Calculated properties

strontium manganese arsenide (SrMn2As2) [P-3m1, #164] by HSE06 → net magnetic moment 0.00 μB/formula unit
molybdenum chromium silicide (Mo2CrSi6) [I4/mmm, #139] by r²SCAN → magnetic moment 0.00 μB/formula unit